Formula & Symmetry & Theory & Volume of the conventional unit cell (Z = 4) [Å³] \\
\hline
Rb3CrN3 & Cmcm & DFT-r2SCAN & 595.3 \\